DFT results

1. KC3O5N4H (P-1, #2): r²SCAN volume of the unit cell 346.1 Å³, number of formula units Z 2
2. MgLaAlPb2 (P3m1, #156): r²SCAN volume of the unit cell 145.8 Å³, number of atoms in the cell 5